Simulation summary

## Cr<sub>2</sub>C<sub>3</sub>N<sub>6</sub> (No. 167), at T = 600 K
DFT (r2SCAN) results
isochoric heat capacity: 3.02 MJ/(m³ K)